Calculations on Ni<sub>6</sub>MgSi<sub>4</sub> (P-6m2) with r²SCAN yield a first-neighbor distance r(Ni–Si) of 2.25 Å and a first-neighbor distance r(Mg–Si) of 2.80 Å.
With HSE06, we obtain for Na<sub>4</sub>HF<sub>3</sub> (Pm-3m) a calculated bandgap energy of 6.8 eV.
With r²SCAN, we obtain for Pt<sub>5</sub>Co<sub>24</sub> (I-43m) (remark: metallic, and in good metals electrons carry most of the heat) a Pugh's ductility index (B/G) of 3.28, a longitudinal sound velocity of 5.16 km s⁻¹, a transverse wave speed c<sub>T</sub> of 2.40 km s⁻¹, a mean acoustic wave velocity of 2.70 km s⁻¹, a Debye temperature of 355 K and a minimum lattice contribution to the thermal conductivity of 1.1 W/(m K).
With r²SCAN, we obtain for the (001) surface of RbPd2As2 (C2/m) a WF of 0.9 eV.